DFT results

With LDA, we obtain for rhombohedral In₂ScSe₄ [R3̄m] a volume of the conventional unit cell (hexagonal axes, Z = 3) of 554.9 Å³.